Simulation summary

With HSE06, we obtain for Cl_O in O66.67Si33.33 glass (site-averaged, EF − E_VBM = 0, reservoirs: Cl2 molecules and O2 molecules) (remark: this method failed its lab check; a learned potential made the glass; HSE06 spreads holes too much in silica) a formation energy for q = +1 of 0.47 eV and a formation energy for q = -1 of 10.22 eV. Calculations on a neutral Cl vacancy in RbCl (rock-salt, charge 0, unpaired electrons: 1) with r2SCAN (remark: this method missed its lab check) yield an E_f relative to half a free Cl2 molecule of 4.78 eV.